Formula & Space group & System & Functional & Remark & Result \\
\hline
beta-Si3N4 & P63/m & Al on Si's site next to Mg on Si's site & DFT-HSE06 & the host may rearrange around Al_Si–Mg_Si(+1) & donor level (+1/0) above E_v 0.02 eV; donor level (+1/0) below E_c 5.76 eV \\
tetragonal ScPbO₂Cl & I4mm & - & DFT-HSE06 & - & heat of formation -2.3 eV per atom \\
trigonal Mg₂CdHgTe₄ & P3m1 & - & DFT-PBEsol & without LO-TO splitting & highest Γ-point phonon frequency 263 cm^-1 \\
rhombohedral GeSi₈C & R3m & - & vdW-DF3-opt2 & - & near-Fermi-level density of states (DOS, window half-width ≈ 0.2 eV) 0.075 states/eV per atom \\
Sc3RuRh2Si3 & Amm2 & - & DFT-r2SCAN & - & density of states at the Fermi level 0.36 per eV per atom \\
tetragonal CaSc₂Rh₃ & P4/mmm & - & DFT-r2SCAN & - & Ca 3d partial density of states at the Fermi level per eV per Ca atom 0.21; Sc 3d partial density of states at the Fermi level per eV per Sc atom 0.27; Rh 4d partial density of states at the Fermi level per eV per Rh atom 0.18 \\
monoclinic LaSbS₃ & P2₁/c & - & r²SCAN+rVV10 & - & frequency of the lowest-lying optic mode at the zone centre 27 cm^-1; frequency of the highest optical mode at the Γ point (LO–TO splitting included) 369 cm^-1; average frequency of the IR-active modes 59 cm^-1 \\
monoclinic Na₃LiTh₂Te₆ & C2/m & - & r²SCAN+rVV10 & - & barycentre of the filled part of the Te 5p band referenced to the valence band edge E_v -1.32 eV \\
Sr2BN2F & Pnma & - & DFT-r2SCAN & - & Sr RMS displacement per axis at 0 K 0.042 Å; B RMS displacement per axis at 0 K 0.059 Å; N RMS displacement per axis at 0 K 0.066 Å; F RMS displacement per axis at 0 K 0.064 Å \\
hexagonal YCdAl & P6₃/mmc & - & BEEF-vdW & - & cell volume per atom 23 Å^3/atom \\
YPt5Al2 & I4/mmm & - & HISS & - & near-Fermi-level density of states (DOS, window half-width ≈ 0.2 eV) 0.155 states/eV per atom \\
orthorhombic BaPt₂In₅ & Immm & - & DFT-r2SCAN & - & n(In 5p) per atom summed over filled states 2.1; mean energy of the filled indium 5p states measured from the Fermi level -3.27 eV \\